With r2SCAN+rVV10 with HSE06 band edges, we obtain for Cl vacancy in CdCON2H4Cl2 (space group P-1) (site 2i at 0.29 0.5 0.68, in equilibrium with the phases into which the crystal would decompose) a defect formation energy at mid-gap of 1.19 eV.

With LDA, we obtain for the (110) surface of Ta3In (space group P4/mmm) (9.6 Å film) a N(E) within ~0.2 eV of EF of 0.852 states/eV per atom.

Calculations on brownmillerite Sr2In2O5 (space group Ima2, no. 46) with r²SCAN (remark: doubtful) yield an orientationally averaged effective hole mass (harmonic average) of 0.746 mₑ.

Calculations on positive charge carriers (holes) in CuZn2GaTe4 (space group I-42m, no. 121) with r2SCAN+SOC (remark: The undoped crystal's own electrons and holes change the coefficient by 10 μV/K or more up to 10¹⁸ per cm³ at 900 K, and the second set's often at heavier doping and lower temperature too. Those values hang on the gap, and on giving electrons and holes the same relaxation time. r2SCAN usually makes a gap too narrow. HSE06 gives these bands a gap of 1.54 eV) yield a Seebeck coefficient at 900 K and a carrier concentration of 1e+18 cm⁻³ of 580 uV/K, a Seebeck coefficient at 900 K and a carrier concentration of 1e+19 cm⁻³ of 412 uV/K, a Seebeck coefficient at 900 K and a carrier concentration of 1e+20 cm⁻³ of 226 uV/K and a Seebeck coefficient at 900 K and a carrier concentration of 1e+21 cm⁻³ of 93 uV/K.

Calculations on MgZr3N (space group Pmmm, no. 47) (at 4 GPa) with r²SCAN yield a lowest optical phonon frequency at Γ (imaginary shown as negative) of 135.7 1/cm.

Calculations on LiSrLa3FeO8 (space group Amm2) with r2SCAN+U yield an E_form of -3.08 eV per atom.

With r2SCAN+SOC, we obtain for arsenopyrite (iron arsenide sulfide) (remark: The undoped crystal's own electrons and holes change the coefficient by 10 μV/K or more up to 10¹⁸ per cm³ at 600 K and up to 10²⁰ at 900 K, and the second set's often at heavier doping and lower temperature too. Those values, of which some even have their sign reversed, hang on the gap, and on giving electrons and holes the same relaxation time. r2SCAN usually makes a gap too narrow) a relaxation-time-normalized electrical conductivity of the undoped crystal at 600 K of 0.0051 ×10¹⁸ per Ω m s and a relaxation-time-normalized electrical conductivity of the undoped crystal at 900 K of 0.12 ×10¹⁸ per Ω m s.

Calculations on Cu2As2O7 (space group C2/c) with r²SCAN yield a mean Bader effective charge QB of Cu of 1.31 e, a mean Bader effective charge QB of As of 2.85 e and a mean Bader effective charge QB of O of -1.19 e.

With r²SCAN, we obtain for BaPtGa4 (space group Cmcm, no. 63) an unscreened Drude ħω_p of 4.51 eV, a lowest of the three principal unscreened plasma energies of 3.35 eV, a lowest volume plasmon energy Ep of 12.48 eV, a LSPR quality factor −ε′/ε″ (λ = 633 nm) of 0.72, an αs (opaque sample) of 30 % and a VLT (10 nm film) of 24 %.

Calculations on In_Ge or In_Si at the SiO2/Si0.5Ge0.5(001) interface (1.62×10¹⁴ per cm²) with HSE (remark: includes band bending; an idealized interface; this method failed its lab check) yield an electron potential energy step due to the dopant, SiO2 side minus Si0.5Ge0.5 side of 0.32 eV.

Calculations on La5IrSi2 (space group Pnma) with r²SCAN yield a per-atom electron population of the occupied Si(3p) states of 3.0 and a band center ε_3p − EF of occupied Si states of -1.52 eV.

Calculations on BaMg8Ag4 (space group I4/mmm, no. 139) with r²SCAN yield a DOS at the Fermi level of 0.54 per eV per atom.

With r2SCAN+rVV10, we obtain for orthorhombic TiSi(001) grown on pyrochlore Bi2Ru2O7(111) a separation work of 3.04 J/m2 and a closest atomic contact across the interface of 1.69 angstrom.

Calculations on Pd6GeBi (space group P4/mmm, no. 123) with r²SCAN yield a small-sphere absorption in water over the 400–700 nm range of 11 μm²/μm³ and a small-sphere absorption in water over the 700–1350 nm range of 2.7 μm²/μm³.

With r2SCAN+rVV10, we obtain for monoclinic La2Si2O7(001) grown on orthorhombic GeSe(100) a closest atomic contact across the interface of 1.89 angstrom.

Calculations on conduction-band electrons in ZnGe(PO4)2 (space group C2/m, no. 12) with HSE06+SOC yield a highest power factor normalised by the relaxation time at 300 K of 2.8 ×10¹⁰ W/(m K² s), a highest power factor normalised by the relaxation time at 600 K of 7.7 ×10¹⁰ W/(m K² s) and a highest power factor normalised by the relaxation time at 900 K of 14 ×10¹⁰ W/(m K² s).